Calculated properties

1. Nd2O3 in Pmma: r²SCAN unit-cell volume (Z = 12) 933.0 Å³
2. Bi2Sb2STe5 in C2/m: r2SCAN+D3(BJ) unit-cell volume (20 atoms) 647.8 Å³
3. TaPd2 in Immm: PET-OMat-S (machine-learned potential) unit-cell volume (Z = 2) 95.42 Å³, volume per atom 15.90 Å³
4. BaMg2AsBi in P3m1: PBEsol unit-cell volume (Z = 1) 148.8 Å³